Computed values

Compound, Symmetry, Method, Remark, Result
Tl4In3AlS8, Cc, r2SCAN+rVV10, -, unit cell volume 1716 Å³; number of formula units Z 4
rhombohedral Cu3Be8Zn, R3m, DFT-r2SCAN, -, unit cell volume (hexagonal axes) 325.8 Å³; number of atoms in the cell 36
tetragonal MoFe2Al, I4/mmm, EAM (force field), doubtful, unit cell volume 109.3 Å³; number of formula units Z 2; volume per atom 13.66 Å³
Nb2PdTe6, P-31m, r2SCAN+rVV10, -, volume of the unit cell 250.0 Å³; number of atoms in the cell 9
monoclinic V2W5, C2/m, MACE-MPA-0 (machine-learned potential), -, unit cell volume 215.7 Å³; number of formula units Z 2; volume per atom 15.41 Å³
tetragonal Sc4OsCd3, P4/mmm, DFT-r2SCAN, -, unit cell volume 163.6 Å³; number of formula units Z 1
monoclinic YGa2AlN4, Pm, rMS-RPBEl, -, unit cell volume (Z = 1) 103.0 Å³
trigonal Li2CeAs2, P-3m1, DFT-r2SCAN, -, unit-cell volume 107.7 Å³; number of atoms in the cell 5
monoclinic ordered Al0.75Ga0.25P, Cm, DFT-PBEsol, -, volume of the conventional unit cell (16 atoms) 326.1 Å³; volume per atom 20.38 Å³
orthorhombic thallium(III) arsenate, Cmcm, r2SCAN+rVV10, -, volume of the unit cell (24 atoms) 328.8 Å³
Mo3Re2S7Te3, Cm, r2SCAN+D3(BJ), -, volume of the unit cell 606.1 Å³; number of atoms in the cell 30
hexagonal YVN2, P63/mmc, DFT-r2SCAN, -, volume of the unit cell (8 atoms) 89.84 Å³
orthorhombic Rb2PtS2, Immm, DFT-HSE06, -, cell volume V 266.2 Å³; number of atoms in the cell 10
La2PdCuAl4, Amm2, r2SCAN+SOC, -, cell volume V (16 atoms) 336.5 Å³
tetragonal Ti5Ir, P4/mmm, DFT-PBEsol, -, unit cell volume (6 atoms) 95.20 Å³; volume per atom 15.87 Å³
rhombohedral PbSnSe2, R-3m, PET-OMat-S (machine-learned potential), -, volume of the unit cell (hexagonal axes) 693.3 Å³; number of atoms in the cell 24; volume per atom 28.89 Å³